Calculated properties

When Mo(110) in contact with Ta-terminated TaN(10$\bar{1}$1) (tungsten carbide type) is calculated with r2SCAN+rVV10, the work of separation W$_{sep}$ is 4.51 J/m2, the work of adhesion (limited to the metal's work of cohesion) is 4.51 J/m2, the Young contact angle θ$_{Y}$ is 70 degrees and the film–substrate separation is 2.36 Å.

We ran r²SCAN on tetragonal sodium tetrasulfide (I$\bar{4}$2d) and found that its mass density is 2.13 g/cm³, its formation energy ΔE$_{cp}$ relative to the most competing phases is -11 meV/atom and its cohesive energy per atom is 3.04 eV per atom. Experimentally, it has a density of 2.08 g/cm³.

We ran r²SCAN on B-type thulium disilicate and found that its effective hole mass at 7 degrees from the direction perpendicular to the a–c plane is 7.3 m0 and its valence-band hole effective mass at an angle of 5° to a is 26 m0.

We ran r2SCAN with spin–orbit coupling on conduction-band electrons in orthorhombic As1 Bi1 Sr3 (Pmmn) (remark: The undoped crystal's own electrons and holes change the coefficient by 10 μV/K or more up to 10¹⁸ per cm³ at 900 K, and the second set's often at heavier doping and lower temperature too. Those values hang on the gap, and on giving electrons and holes the same relaxation time. r2SCAN usually makes a gap too narrow. HSE06 gives these bands a gap of 0.89 eV) and found that its Seebeck coefficient α for a doping density of 1e+18/cm³ at 900 K is -416 μV/K, its Seebeck coefficient α for a doping density of 1e+19/cm³ at 900 K is -495 μV/K, its Seebeck coefficient α for a doping density of 1e+20/cm³ at 900 K is -314 μV/K and its Seebeck coefficient α for a doping density of 1e+21/cm³ at 900 K is -152 μV/K.

We ran r²SCAN on orthorhombic Cd2 F2 O3 Se1 (Pnma) and found that its highest lattice vibrational frequency is 825 1/cm, its first moment of the normalized phonon density of states is 285 1/cm, its Debye temperature Θ$_{D}$ based on the mean phonon frequency ⟨ω⟩ is 548 K, its widest phononic band gap is 172 1/cm, its vibrational energy at 0 K is 53.1 meV/atom and its mass-specific isochoric heat capacity at 298 K is 0.423 J/(g K).

We ran Ziman's formula (on r2SCAN's electron-phonon coupling, with PBEsol's spin-orbit correction) on orthorhombic Sb1 Sc2 Te1 (Pmma) (spin-orbit: if heavy) and found that its (1/ρ)(dρ/dT) of the phonon-limited resistivity at 300 K in r2SCAN with any SOC correction is 0.371 % per K.

When interstitial O in Zn(NH3)CO3 (Pna21) is calculated with r2SCAN+rVV10 with HSE06 band edges, the ZPL for capture of a valence-band hole (initial charge state -1) is 3.08 eV and the structural relaxation energy after a defect of charge -1 captures a hole is 2.55 eV.

When monoclinic bis(hydrazine)manganese(II) chloride (C2/m) is calculated with r2SCAN+rVV10, the energy above the convex hull is 145 meV/atom, the cohesive energy per atom is 3.45 eV per atom and the mass density is 2.19 g/cm³.